At the r2SCAN+rVV10 with HSE06 band edges level, cubic CaS(100) contacted by orthorhombic ScGe2(021) (remark: this method failed a lab check: a barrier's change between two metals on one substrate) shows an electron barrier of 1.61 eV and a hole barrier of 1.78 eV.
At the r2SCAN+rVV10 with HSE06 band edges level, cubic ZnSe(100) contacted by orthorhombic ZrSi2(010), lattice match 2 (remark: this method failed a lab check: a barrier's change between two metals on one substrate) shows an electron barrier of 0.780 eV and a hole barrier of 1.56 eV.
At the r2SCAN with HSE06 band edges level, a TiSi2/GaSb(001) Schottky junction (remark: this method failed a lab check: a barrier's change between two contacts on one III–V crystal; this method failed a lab check: a barrier's change between two nitrides or other such compounds on Si or Ge) shows an electron barrier of 0.33 eV and a hole barrier of 0.20 eV.
According to r2SCAN with hybrid band edges, a-Hf0.8P0.2O1.8N0.2/ML MoS2 (remark: a learned potential made the glass; this method failed its lab check) has an electron barrier of 2.247 eV and a hole barrier of 1.617 eV.
At the r2SCAN+rVV10 with HSE06 band edges level, tetragonal Cs2HgO2(001) contacted by tetragonal Nb5Si3(100) (remark: this method failed a lab check: a barrier's change between two metals on one substrate) shows an electron barrier of 0.44 eV and a hole barrier of 2.97 eV.
At the r2SCAN+rVV10 with HSE06 band edges level, tetragonal AgInTe2(001) contacted by orthorhombic AuSn4(110), lattice match 2 (remark: this method failed a lab check: a barrier's change between two metals on one substrate) shows an electron barrier of 0.423 eV and a hole barrier of 0.374 eV.
At the r2SCAN+rVV10 with HSE06 band edges level, the TaN(100)–ML WS2 interface (remark: this method failed a lab check: a barrier's change between two contacts, against spectra) shows an electron barrier of 0.365 eV and a hole barrier of 1.702 eV.
At the r2SCAN with HSE06 band edges level, a TiB2/InP(110) Schottky junction (remark: this method failed a lab check: a barrier's change between two contacts on one III–V crystal; this method failed a lab check: a barrier's change between two nitrides or other such compounds on Si or Ge) shows an electron barrier of 0.399 eV and a hole barrier of 0.937 eV.
According to r2SCAN with HSE06 band edges, a Pd5In3/AlGaN2(0001) Schottky junction (remark: this method failed its lab check) has an electron barrier of 1.69 eV and a hole barrier of 2.49 eV.
According to r2SCAN with HSE06 band edges, a ZrGe2/c-BN(110) Schottky junction (remark: this method failed its lab check) has an electron barrier of 2.48 eV and a hole barrier of 3.30 eV.
At the r2SCAN with HSE06 band edges level, a PdTe2/ZnO(000-1) Schottky junction (remark: this method failed its lab check) shows an electron barrier of 1.25 eV and a hole barrier of 1.25 eV.
At the r2SCAN+rVV10 with HSE06 band edges level, tetragonal BaWO4(101) contacted by tetragonal PdHg(101) (remark: this method failed a lab check: a barrier's change between two metals on one substrate) shows an electron barrier of 2.92 eV and a hole barrier of 3.30 eV.
According to r2SCAN+rVV10 with HSE06 band edges, Fe(110)/GaPO4(01−12) (berlinite structure) has an electron barrier of 2.71 eV.
At the r2SCAN+rVV10 with HSE06 band edges level, tetragonal MgH2(100) contacted by orthorhombic RuB2(001) (remark: this method failed a lab check: a barrier's change between two metals on one substrate) shows an electron barrier of 1.66 eV and a hole barrier of 3.22 eV.
At the r2SCAN+rVV10 with HSE06 band edges level, rhombohedral GaF3(10-14) contacted by cubic Fe(110) (remark: this method failed a lab check: a barrier's change between two metals on one substrate) shows an electron barrier of 2.02 eV and a hole barrier of 5.74 eV.
At the r2SCAN+rVV10 with HSE06 band edges level, orthorhombic SrH2(001) contacted by orthorhombic AuSn4(001) (remark: this method failed a lab check: a barrier's change between two metals on one substrate) shows an electron barrier of 1.63 eV and a hole barrier of 2.58 eV.